Computed values

Formula  Symmetry  Theory  Result
SrMn3O6  C2, monoclinic  r2SCAN  conventional cell volume 265.4 Å³; number of formula units Z 2
K3UTe4  P2/c, monoclinic  r2SCAN+rVV10  conventional cell volume (Z = 2) 615.8 Å³; volume per atom 38.49 Å³